Simulation summary

BeNiPdO₄ (Imma, #74) / r²SCAN+U / AFM ordering temperature (TN) 19 K / magnetic transition temperature (MFA) 35 K / θCW -6.5 K / energy width of the spin-wave spectrum 18 meV / maximum spin wave speed c_max 3.3 km s⁻¹
PbV₂O₆ (Pnma, #62) / r²SCAN shifted to the HSE06 gap / index of refraction for a-polarized light (589 nm) 2.55 / refractive index at 589 nm for light polarized along b 2.39 / refractive index for 589 nm light polarised parallel to the c-axis 2.58
ZnGaAlTe3Se (P1) / r²SCAN (remark: signs depend on the cell's orientation) / NLO coefficient d13 -3.69 pm/V / NLO coefficient d11 -2.92 pm/V / NLO coefficient d16 2.67 pm/V / NLO coefficient d33 -0.25 pm/V
ScHfAg (Cmcm, #63) / r²SCAN / Sc 3d partial density of states at the Fermi level per eV per Sc atom 1.05 / Hf 5d partial density of states at the Fermi level per eV per Hf atom 0.75 / Ag 4d partial density of states at the Fermi level per eV per Ag atom 0.071
GdV(PO4)2 (C2) / r²SCAN+U (remark: without LO-TO splitting) / highest Γ-point phonon frequency 1153 1/cm
ThTeS (Pnma), elements: metals / r²SCAN / lowest antisite pair formation energy 8.06 eV
2D heterostructure hafnium nitride chloride/bismuth telluroiodide / HSE06 with r²SCAN's spin-orbit shift / calculated band gap Eg of BiTeI 1.17 eV / calculated band gap Eg of HfNCl 3.37 eV
Li₂ThP₂ (P-3m1, #164), for T = 600 K / r²SCAN / κL 3.4 W m⁻¹ K⁻¹ / κL (isotopically pure) 3.5 W m⁻¹ K⁻¹ / lattice thermal conductivity at a crystallite size of 100 nm 2.3 W m⁻¹ K⁻¹ / lattice thermal diffusivity (D_lat) 1.8 mm²/s / volumetric heat capacity at constant volume 1.93 MJ/(m³ K) / anharmonic phonon line width in % of frequency (heat-capacity-weighted average) 4.1
PtCuAl₄ (P4/mmm, #123) / r²SCAN / worst-axis resistivity scaling figure of merit ρ0 × λ 11.4 ×10⁻¹⁶ Ω m²
Sr₃YAl₈ (R3m, #160) / r²SCAN / shear modulus G 44.7 GPa / E 107 GPa / negative ratio of transverse to axial strain 0.20 / crystallographic density Dx 3.49 g/cm3 / bulk modulus 58.8 GPa / universal anisotropy factor AU 0.01
Y₅Co₂Si (I4/mcm, #140) / r²SCAN / Y 4d orbital occupancy per atom 2.1 / band center ε_4d − EF of occupied Y states -1.62 eV / Co 3d orbital occupancy per atom 7.8 / band center ε_3d − EF of occupied Co states -1.95 eV / Si 3p orbital occupancy per atom 3.3 / band center ε_3p − EF of occupied Si states -2.15 eV
CuAsS₂ (Pna2₁, #33) / r²SCAN / mean Bader atomic volume of copper 13.4 Å3 / mean Bader atomic volume of arsenic 22.1 Å3 / mean Bader atomic volume of sulfur 24.6 Å3
CaCrRhP2 (I-4m2) / r²SCAN / cell volume per atom 16 Å³ per atom
Sc₃Ir₇P₄ (C2/m, #12) / r²SCAN / imaginary dielectric function ε2 (interband only) at 3 eV 17 / imaginary dielectric function ε2 (interband only) at 5 eV 11
CoCu3Al6 (P3m1) / AM05 / electronic density of states near the Fermi level (within about 0.2 eV) 0.193 states/eV per atom
Rb₃TiBr₇ (Cm, #8) / r²SCAN+rVV10 / E above hull 84 meV per atom / cohesion energy 3.29 eV atom⁻¹ / crystallographic density Dx 3.66 g/cm3
Hf₃Zr₂Ge₃ (P6₃/mcm, #193) / r²SCAN / imaginary dielectric function ε2 (interband only) at 0.5 eV 44 / imaginary dielectric function ε2 (interband only) at 0.75 eV 34 / imaginary dielectric function ε2 (interband only) at 1 eV 25 / imaginary dielectric function ε2 (interband only) at 1.25 eV 20 / imaginary dielectric function ε2 (interband only) at 1.5 eV 20 / imaginary dielectric function ε2 (interband only) at 2 eV 24
CsRa₂Cr₂F₁₁ (I4/mmm, #139) / r²SCAN+U / largest sphere-integrated spin magnetic moment 2.40 μ_B
Ti₃Ge (Cmcm, #63), (221)-oriented surface / r²SCAN / surface energy per unit area 1.7 J/m²
GaSn₂Bi (P4/mmm, #123) / r²SCAN+rVV10 / hyperbolic bandwidth 0.00 eV / avg. Im ε_inter for λ from 800 to 2500 nm 69
Sc₂Hf₃Si₄ (P2₁/c, #14) / r²SCAN / cell volume per atom 18 Å³ per atom
AgGaAl₄S₈ (P-42m, #111) / r²SCAN / effective mass of holes in the a–b plane 0.88 m_0
Hg₄SnSe₅ (I4/mmm, #139) / DFT-LDA / electronic density of states near the Fermi level (within about 0.2 eV) 0.340 states/eV per atom
Ni₆RuZn (Fm-3m, #225) / r²SCAN / maximum magnetic moment on an individual atom 1.44 μ_B / Js 0.68 T / abs((N_↑ − N_↓)/(N_↑ + N_↓)) at EF 49 % / FM stabilisation energy against the most favourable competing order 37.4 meV per magnetic atom